Simulation summary

| crystal | space group | functional | result |
|---|---|---|---|
| rhombohedral Sc2MgZrRh4 | R-3m | DFT-r2SCAN | energy above the convex hull 13 meV atom⁻¹; atomisation energy per atom 5.60 eV per atom; DOS(EF) 0.26 per eV per atom; unenhanced Sommerfeld coefficient γ 4.88 mJ/(mol K²); crystal density 7.81 g/cm³ |
| hexagonal Sr2Si | P63/mmc | DFT-r2SCAN | energy above the convex hull 81 meV atom⁻¹; atomisation energy per atom 3.14 eV per atom; DOS(EF) 0.04 per eV per atom; unenhanced Sommerfeld coefficient γ 0.30 mJ/(mol K²); crystal density 3.55 g/cm³ |
| ZrTi5 | C2/c | DFT-r2SCAN | energy above the convex hull 28 meV atom⁻¹; atomisation energy per atom 4.82 eV per atom; DOS(EF) 0.77 per eV per atom; unenhanced Sommerfeld coefficient γ 10.86 mJ/(mol K²); crystal density 5.03 g/cm³ |
| orthorhombic Cu2ZnGeTe2S2 | Fmm2 | DFT-r2SCAN | energy above the convex hull 87 meV atom⁻¹; atomisation energy per atom 3.28 eV per atom; DOS(EF) 0.03 per eV per atom; unenhanced Sommerfeld coefficient γ 0.56 mJ/(mol K²); crystal density 5.36 g/cm³; spin-orbit-corrected formation energy per atom -0.328 eV per atom |